Stillinger-Weber (force field) predicts that Zn2SeS (P-4m2) has a unit cell volume of 170.8 Å³ and a number of formula units Z of 2.

r2SCAN meta-GGA predicts that Mg2Cu3Zn (R-3m) has a unit cell volume (hexagonal axes, 18 atoms) of 259.7 Å³ and a volume per atom of 14.43 Å³.

DFT-LDA gives zinc-blende HgSe (F-43m) a unit cell volume (Z = 4) of 224.1 Å³.

HSE06 hybrid DFT predicts that Cs4SnPbSb4 (I222) has a unit cell volume of 977.6 Å³ and a number of formula units Z of 2.

r2SCAN meta-GGA gives SrMgCu2Ga2 (P-3m1) a unit cell volume of 117.0 Å³ and a number of formula units Z of 1.

HISS predicts that Sc4InSeS2 (P2/m) has a unit cell volume of 159.1 Å³ and a number of atoms in the cell of 8.

r2SCAN+rVV10 predicts that AgCuGa2Te2Se2 (C2) has a unit cell volume (16 atoms) of 410.4 Å³.

r2SCAN+rVV10 gives Ca3PbF4 (P4/mmm) a unit cell volume (8 atoms) of 140.8 Å³.

r2SCAN meta-GGA predicts that Hf2Fe9Al8 (R-3m) has a unit cell volume (hexagonal axes, Z = 3) of 791.2 Å³.

HSE06 hybrid DFT gives GaAl3As4 (P-3m1) a unit cell volume of 146.4 Å³ and a number of formula units Z of 1.

r2SCAN meta-GGA predicts that K2TaBr6 (Fm-3m) has a unit cell volume (36 atoms) of 1151 Å³.

r2SCAN+rVV10 gives CsAs (P-62m) a unit cell volume (18 atoms) of 773.6 Å³.

r2SCAN+D4 predicts that 2H-MoSe2 (P63/mmc) has a unit cell volume of 126.3 Å³ and a number of formula units Z of 2.

r2SCAN meta-GGA gives rock-salt GaP (Fm-3m) a unit cell volume (8 atoms) of 135.1 Å³.

PBE+D3 gives Ga2AlAs3 (P3m1) a unit cell volume (Z = 1) of 140.3 Å³.

MS-B86bl gives ordered Ba0.5Sr0.5Sn0.5Ge0.5 (Amm2) a unit cell volume (8 atoms) of 279.8 Å³ and a volume per atom of 34.98 Å³.